PBEsol predicts that BaMg₂LaFe (space group P4/mmm) ((001) plane strained biaxially by +2%) has a density of states within about 0.2 eV of the Fermi level of 0.940 states/eV per atom, an energy relative to the unstrained cell of 4.516 meV/atom and a mean in-plane stress, positive in tension of 1.279 GPa.
PBEsol gives the SmCoSb₂ (100) surface (space group P4/nmm) (6.4 Å thin film) a density of states within about 0.2 eV of the Fermi level of 2.867 states/eV per atom, a spin polarisation near the Fermi level of 79.08 % and a largest spin moment on one atom of 5.618 μB.
HSE12 predicts that Zr₆AgIn (space group Pm3̄) has a density of states within about 0.2 eV of the Fermi level of 0.588 states/eV per atom, a shear modulus (Hill average) of 61.40 GPa, a Young's modulus (Hill average) of 151.9 GPa, an elastic constant C11 of 203.9 GPa, an elastic constant C12 of 42.46 GPa and an elastic constant C44 of 51.07 GPa.
r2SCAN gives BiTe (space group Fm-3m) a density of states within about 0.2 eV of the Fermi level of 0.779 states/eV per atom and a mean Fermi velocity of 12.13 10⁵ m/s.
optB86b-vdW predicts that Fe₂Rh₅Pt (space group I4/mmm) ((001) plane strained biaxially by +3%) has a density of states within about 0.2 eV of the Fermi level of 1.000 states/eV per atom, a spin polarisation near the Fermi level of 16.83 % and a largest spin moment on one atom of 3.081 μB.
BLYP predicts that LaFeCN (space group P4/nmm) has a density of states within about 0.2 eV of the Fermi level of 0.386 states/eV per atom.
r2SCAN+SOC gives Mg2Zr2Au2AgZn (space group P-4m2) a density of states within about 0.2 eV of the Fermi level of 0.269 states/eV per atom.
optB88-vdW gives IrPtGe₄ (space group P4/mmm) a density of states within about 0.2 eV of the Fermi level of 0.308 states/eV per atom.
PBEsol gives the (110) surface of Rh2NiAl (space group Fm-3m) (8.3 Å film) a density of states within about 0.2 eV of the Fermi level of 1.243 states/eV per atom, a spin polarisation near the Fermi level of -17.80 % and a largest spin moment on one atom of 0.777 μB.
LDA+SOC gives NaCl-type HgSe a density of states within about 0.2 eV of the Fermi level of 0.526 states/eV per atom and a mean Fermi velocity of 6.822 10⁵ m/s.
LDA (VWN) gives TaMoN2 (space group Pmma) a density of states within about 0.2 eV of the Fermi level of 0.440 states/eV per atom.
PBEsol gives Cd2ScPd2 (space group C2/m) a density of states within about 0.2 eV of the Fermi level of 0.463 states/eV per atom.
r2SCAN gives CuAuSn (space group R-3m) (on the lattice of CuInSn) a density of states within about 0.2 eV of the Fermi level of 0.379 states/eV per atom.
r2SCAN predicts that CaCo₂Si₂ (space group I4/mmm) has a density of states within about 0.2 eV of the Fermi level of 0.349 states/eV per atom, a Drude plasma energy (mean over directions) of 4.111 eV, a Drude plasma energy (in the basal plane) of 3.677 eV, a Drude plasma energy (along c) of 4.864 eV, a resistivity times mean free path, ρλ (mean over directions) of 16.43 10⁻¹⁶ Ω m² and a resistivity times mean free path, ρλ (in the basal plane) of 19.12 10⁻¹⁶ Ω m².
r2SCAN+rVV10 predicts that SrScPt₂Ga₂ (space group P3̄m1) has a density of states within about 0.2 eV of the Fermi level of 0.543 states/eV per atom.
r2SCAN predicts that Pb3SnO (space group Pm-3m) (on the lattice of Ca3SnO) has a density of states within about 0.2 eV of the Fermi level of 0.187 states/eV per atom.
r2SCAN+D3(BJ) gives PdSe₂ (space group P6₃/mmc) a density of states within about 0.2 eV of the Fermi level of 0.525 states/eV per atom and an energy relative to the octahedral (1T) structure of 287.4 meV/atom.
optB86b-vdW gives Hf2RhAu3 (space group P4mm) a density of states within about 0.2 eV of the Fermi level of 0.459 states/eV per atom.
HSE06 predicts that Ti (space group Ibam) has a density of states within about 0.2 eV of the Fermi level of 0.400 states/eV per atom.
LDA gives Ta₃SnSi (space group Cmmm) (remark: doubtful) a density of states within about 0.2 eV of the Fermi level of 0.572 states/eV per atom.
HSE06 gives InGa₂Zn (space group P4/mmm) (in the InGa₂Sn lattice) a density of states within about 0.2 eV of the Fermi level of 0.398 states/eV per atom.
LDA gives Hf₃Si₂ (space group P4/mbm) ((001) plane strained biaxially by -0.5%) a density of states within about 0.2 eV of the Fermi level of 0.723 states/eV per atom.
r2SCAN predicts that Mn₂TiS₄ (space group Cm) ((001) plane strained biaxially by +1.6%) has a density of states within about 0.2 eV of the Fermi level of 0.243 states/eV per atom, a spin polarisation near the Fermi level of 74.65 %, a largest spin moment on one atom of 4.355 μB, an energy relative to the unstrained cell of 2.797 meV/atom and a mean in-plane stress, positive in tension of 1.673 GPa.
r2SCAN predicts that the ScZr₂Co (110) surface (space group Pnma) (7.6 Å thin film) has a density of states within about 0.2 eV of the Fermi level of 1.214 states/eV per atom.
r2SCAN+SOC gives the MgZrZn₂ (110) surface (space group P4/mmm) (4.4 Å thin film) a density of states within about 0.2 eV of the Fermi level of 0.955 states/eV per atom.
r2SCAN predicts that WMoCo (space group P3m1) has a density of states within about 0.2 eV of the Fermi level of 0.695 states/eV per atom, a mean Fermi velocity of 4.915 10⁵ m/s, a spin polarisation near the Fermi level of 2.95 % and a largest spin moment on one atom of 1.671 μB.
LDA (VWN) gives CoVAl (space group I4mm) a density of states within about 0.2 eV of the Fermi level of 0.955 states/eV per atom and a mean Fermi velocity of 2.035 10⁵ m/s.
optB88-vdW gives Ti₄InPbN₂ (space group P6̄m2) a density of states within about 0.2 eV of the Fermi level of 0.659 states/eV per atom.
HISS gives ordered Sr₀.₂Ca₀.₈Ag (space group P4/mmm) a density of states within about 0.2 eV of the Fermi level of 0.589 states/eV per atom.
PBEsol predicts that YRuIr (space group Imma) ((001) plane strained biaxially by -3%) has a density of states within about 0.2 eV of the Fermi level of 0.928 states/eV per atom, an energy relative to the unstrained cell of 23.59 meV/atom and a mean in-plane stress, positive in tension of -7.451 GPa.
rev-vdW-DF2 predicts that Ta₂HfS₂Se₄ (space group P3m1) (external pressure of 3 GPa) has a density of states within about 0.2 eV of the Fermi level of 0.611 states/eV per atom.
HSE06 predicts that BaMg₂Ge₂ (space group I4/mmm) (in the BaMg₂Au₂ lattice) has a density of states within about 0.2 eV of the Fermi level of 0.487 states/eV per atom.